Task: estimate the DFT-HSE06 result for Zr2PdMn3Al2 in P3m1 (-1.6% biaxial strain in the (10-10) plane).
Answer: calculated E_gap 0.0 eV

Task: estimate the DFT-r2SCAN result for NaAg2PS4 in I-42m.
Answer: m_h (∥ ab) 1.1 m_e and m_h* along c 0.63 m_e

Q: What does DFT-PBEsol give for Li5Cd4 in P-3m1 (on the lattice of Li5In4)?
A: The calculated E_gap is 0.0 eV.

Task: estimate the DFT-r2SCAN result for O4SSr in P21/c, #14 (at a temperature of 600 K).
Answer: κ_ph 1.1 W m⁻¹ K⁻¹, phonon thermal conductivity of the isotopically pure crystal 1.1 W m⁻¹ K⁻¹ and volumetric specific heat at constant volume 2.69 MJ/(m³ K)

Q: What does DFT-r2SCAN give for Ga4Nb2Y in I4/mmm, #139?
A: The calculated E_gap is 0.0 eV.

Task: estimate the rVV10 result for MoI2 in Cmce.
Answer: total magnetic moment per atom 0.0 μB per atom

Task: estimate the r2SCAN+U shifted to the HSE06 gap result for Cs2F6MnNa in C2/m, #12.
Answer: refractive index in the long-wavelength limit 1.51, high-frequency relative permittivity 2.29, n(589 nm) 1.52, long-wavelength birefringence 0.032, birefringence at 589 nm 0.035 and V-number 69

Q: What does Boltzmann equation in r2SCAN give for CaO3 in Aea2?
A: The proportion of κ_L due to wave-like phonon tunnelling at room temperature (Boltzmann equation, r2SCAN) is 13.38 %, the maximum-to-minimum directional phonon thermal conductivity ratio at room temperature from the r²SCAN functional is 1.14, the κ_lat along the lowest-conductivity axis (T = 300 K, r²SCAN) is 2.76 W m⁻¹ K⁻¹, the mean relative phonon linewidth at room temperature (r2SCAN) is 5.7 % and the orientation-averaged phonon thermal conductivity at room temperature from r²SCAN Boltzmann transport calculations is 3.00 W m⁻¹ K⁻¹.

Task: estimate the DFT-r2SCAN result for neutral Vac_B in B3Ni7 in P63mc, #186 (supercell of 40 atoms).
Answer: average outward movement of the atoms coordinating the defect site -0.036 Å and largest displacement magnitude among host-lattice atoms 0.105 Å

Task: estimate the DFT-r2SCAN result for Cs3IrO6Rb2 in C2/m, #12.
Answer: Curie temperature (Tc) 56 K, mean-field transition temperature T_MF 79 K, θ_CW 79 K and magnon energy bandwidth 42 meV

Task: estimate the DFT-r2SCAN result for CeCoGe in P4/nmm, #129.
Answer: unscreened free-carrier plasma energy ħω_p 2.65 eV, lowest principal unscreened plasma frequency 2.19 eV, ħω of the lowest plasmon 15.03 eV, plasmonic FOM (−Re ε/Im ε) at 633 nm 0.13, solar absorptance α_s (opaque) 49 % and daylight transmission at 10 nm thickness 34 %

Task: estimate the DFT-r2SCAN result for a neutral Si vacancy in Rh3Si4 in Pnma (site 4c at 0.45 0.25 0.98, Si-rich).
Answer: formation enthalpy 0.9 eV

Q: What does HSE06+SOC give for Au2P4Sr in Fddd, #70?
A: The intrinsic thermopower at room temperature is 150 μV K⁻¹, the intrinsic thermopower at 600 K is 100 μV K⁻¹ and the intrinsic thermopower at 900 K is 81 μV K⁻¹.

Task: estimate the DFT-HSE06 result for KNO3Si2 in P6322, #182.
Answer: calculated minimum direct band gap 5.68 eV

Q: What does r2SCAN+rVV10 give for C16H16N2O2 in P-1, #2?
A: The effective hole mass along a direction 11 degrees from the crystallographic b axis is 2.6 m_e, the hole effective mass m_h* at 7° from [001] is 3.5 m_e and the valence-band hole effective mass at an angle of 8° to the reciprocal axis a* is 10 m_e.

Task: estimate the DFT-r2SCAN result for Ho5NiPb3 in P63/mcm.
Answer: DOS(E_F) 0.73 per eV per atom